Simulation summary

Calculations on PdV2S6 (C2/m) with LDA yield a density of states within about 0.2 eV of the Fermi level of 0.680 states/eV per atom.